Computed values

interface between Y3Si5 and Si (001), with Ge segregated at the interface by r2SCAN => interface energy 1.05 J/m^2